NaSnP (P63mc) by r²SCAN and r²SCAN+rVV10 -> optical dielectric constant 9.00, ionic dielectric constant 4.30, index of refraction (n) 3.00, linear birefringence 0.608, reflectivity below the band gap 0.250, αel 13.1 Å³ per formula unit
TiCuGd₂O₆ (P2₁/m, monoclinic) by HSE06, on the structure from r²SCAN+U -> optical dielectric constant 4.96
BaLaMnN4 (P21/m) by HSE -> optical dielectric constant 5.39, index of refraction (n) 2.32, linear birefringence 0.177, reflectivity below the band gap 0.158, αel 16.7 Å³ per formula unit
CuCaAs (P6₃/mmc, hexagonal) by HSE -> optical dielectric constant 10.9, index of refraction (n) 3.31, linear birefringence 0.337, reflectivity below the band gap 0.287, αel 10.9 Å³ per formula unit
vuagnatite (CaAlSiO₅H) by r²SCAN -> optical dielectric constant 2.99, ionic dielectric constant 5.76, index of refraction (n) 1.73, linear birefringence 0.022, reflectivity below the band gap 0.072, αel 8.14 Å³ per formula unit
Se₂S (C2, monoclinic) by r²SCAN and r²SCAN+rVV10 -> optical dielectric constant 8.18, ionic dielectric constant 0.70, index of refraction (n) 2.86, linear birefringence 0.852, reflectivity below the band gap 0.232, αel 13.2 Å³ per formula unit
BaCoS₂O₈ (C2/m, monoclinic) by HSE06, on the structure from r²SCAN+U -> optical dielectric constant 2.61
NaTb(SO₄)₂·H₂O (P3₁21, trigonal) by HSE -> optical dielectric constant 2.49, index of refraction (n) 1.58, linear birefringence 0.050, reflectivity below the band gap 0.050, αel 13.6 Å³ per formula unit
Bi₂OSF₂ (Pmc2₁, orthorhombic) by r²SCAN and r²SCAN+rVV10 (remark: has imaginary modes) -> optical dielectric constant 5.89, index of refraction (n) 2.43, linear birefringence 0.362, reflectivity below the band gap 0.173, αel 15.1 Å³ per formula unit, largest ωLO among the polar modes 554 cm^-1
Sr₆CdHfB₆O₁₈ (R-3, rhombohedral) by r²SCAN -> optical dielectric constant 3.12, ionic dielectric constant 8.75, index of refraction (n) 1.77, linear birefringence 0.036, reflectivity below the band gap 0.077, αel 39.7 Å³ per formula unit
CdBeS2 (Pna21) by r²SCAN -> optical dielectric constant 5.31, ionic dielectric constant 3.45, index of refraction (n) 2.30, linear birefringence 0.061, reflectivity below the band gap 0.156, αel 10.8 Å³ per formula unit
WCrLa₃O₆S₃ (P6₃/m, hexagonal) by r²SCAN and HSE06 -> optical dielectric constant 5.74, ionic dielectric constant 14.5, index of refraction (n) 2.40, linear birefringence 0.188, reflectivity below the band gap 0.169, αel 31.4 Å³ per formula unit
ZrNF (R-3m) by HSE -> optical dielectric constant 5.09, index of refraction (n) 2.26, linear birefringence 0.346, reflectivity below the band gap 0.149, αel 4.87 Å³ per formula unit
MnBi₂YO₆ (P1, triclinic) by HSE -> optical dielectric constant 5.04, index of refraction (n) 2.24, linear birefringence 0.209, reflectivity below the band gap 0.147, αel 19.9 Å³ per formula unit
Na₂Sb₄O₇ (C2/c, monoclinic) by r²SCANh -> optical dielectric constant 3.60, lowest zone-center optical phonon frequency 40 cm^-1, maximum zone-center phonon frequency with LO-TO splitting 748 cm^-1
LiLaC₂N₄ (P2₁/m, monoclinic) by HSE -> optical dielectric constant 3.83, index of refraction (n) 1.96, linear birefringence 0.373, reflectivity below the band gap 0.105, αel 11.9 Å³ per formula unit